DFT results

When Mo2Ru5SiB2 in #127 is calculated with r²SCAN, the volume of the conventional unit cell is 242.4 Å³ and the number of formula units Z is 2. When Tl9Te7 in #87 is calculated with r2SCAN+rVV10, the unit cell volume is 1041 Å³ and the number of formula units Z is 2. When tin sesquiselenide in #166 is calculated with r2SCAN+rVV10, the volume of the unit cell (hexagonal axes, Z = 3) is 390.2 Å³. When SrPtP6 in C2/m is calculated with AM05, the cell volume (16 atoms) is 338.7 Å³. When Li5N in #15 is calculated with r²SCAN, the volume of the conventional unit cell (24 atoms) is 384.5 Å³ and the volume per atom is 16.02 Å³. When MgCdZn2Te4 in P-42m is calculated with PET-MAD-S 1.6+D3(BJ) (machine-learned potential), the unit cell volume is 245.8 Å³, the number of formula units Z is 1 and the volume per atom is 30.72 Å³. When Au3GaSb2 in #139 is calculated with r²SCAN, the unit cell volume is 268.3 Å³ and the number of formula units Z is 2. We ran optB86b-vdW on Sn2HgBi2 in I4/mmm and found that its cell volume (10 atoms) is 346.2 Å³. When EuO in Fm-3m is calculated with r²SCAN, the cell volume (Z = 4) is 128.6 Å³. When alpha-potassium ytterbium tungstate is calculated with LAK, the unit cell volume is 631.7 Å³ and the number of formula units Z is 4. When Y2SbTe in #123 is calculated with r²SCAN, the volume of the unit cell (4 atoms) is 118.2 Å³ and the volume per atom is 29.55 Å³. When La2Ni4CuGe3 in #115 is calculated with r²SCAN, the unit cell volume (10 atoms) is 168.2 Å³ and the volume per atom is 16.82 Å³. When indium antimonide is calculated with r²SCAN, the unit cell volume is 282.2 Å³ and the number of atoms in the cell is 8. When LaAgZn2 in #216 is calculated with HSE06, the volume of the unit cell (Z = 4) is 345.4 Å³. When palladium thiophosphate in #164 is calculated with r2SCAN+rVV10, the unit cell volume (Z = 1) is 297.1 Å³ and the volume per atom is 22.85 Å³. When CsAgO in I4/mmm is calculated with MACE-MPA-0 (machine-learned potential), the volume of the conventional unit cell is 676.7 Å³, the number of formula units Z is 8 and the volume per atom is 28.20 Å³. We ran PBE on Ag6O2ClBr in #123 and found that its unit cell volume is 188.4 Å³, its number of formula units Z is 1 and its volume per atom is 18.84 Å³. We ran PBEsol+D3(BJ) on Cs3RbAu2Sb2 in #6 (remark: doubtful: it relaxed to a cell whose proportions differ from the given one's by over 8%) and found that its volume of the conventional unit cell (8 atoms) is 280.5 Å³. We ran PBE+D3(BJ) on VSnS4 in #10 (remark: not the ground state) and found that its cell volume is 116.8 Å³ and its number of formula units Z is 1. We ran r2SCAN+rVV10 on RhPoBr in #12 and found that its unit cell volume is 310.3 Å³ and its number of atoms in the cell is 12. We ran PET-OMAD-S (machine-learned potential) on chalcopyrite InGaP2 and found that its unit cell volume is 361.7 Å³ and its number of formula units Z is 4. When tin diselenide in #166 is calculated with HSE06+D3(BJ), the unit-cell volume (hexagonal axes) is 225.6 Å³ and the number of formula units Z is 3. When Li2MoO4·H2O in #4 is calculated with PBEsol, the cell volume (20 atoms) is 243.6 Å³. When Zn4Ge4TeSe3 in P3m1 is calculated with vdW-DF3-opt2, the conventional cell volume is 246.4 Å³, the number of formula units Z is 1 and the volume per atom is 20.53 Å³. When InGa5N6 in P3m1 is calculated with r²SCAN, the cell volume V (Z = 1) is 147.4 Å³. When cubic manganese hexafluorozirconate is calculated with PET-OMat-S (machine-learned potential), the unit cell volume (Z = 4) is 576.6 Å³. When In2Y6Ga3Si in #107 is calculated with r2SCAN+SOC, the cell volume is 569.6 Å³ and the number of atoms in the cell is 24. We ran MACE-MPA-0 (machine-learned potential) on CdAuSb in #129 and found that its unit cell volume is 155.9 Å³ and its number of atoms in the cell is 6. When scandium tantalate in #4 is calculated with PBEsol, the unit-cell volume is 129.1 Å³ and the number of formula units Z is 2. When Mg2CdZnS3Te in #6 is calculated with PBEsol, the unit cell volume is 195.3 Å³, the number of atoms in the cell is 8 and the volume per atom is 24.41 Å³. When Li2PdBe in #216 is calculated with r²SCAN, the volume of the conventional unit cell is 192.5 Å³ and the number of atoms in the cell is 16. We ran PET-OMat-S (machine-learned potential) on Pb2TiSnO6 in #107 and found that its cell volume is 298.5 Å³ and its number of atoms in the cell is 20.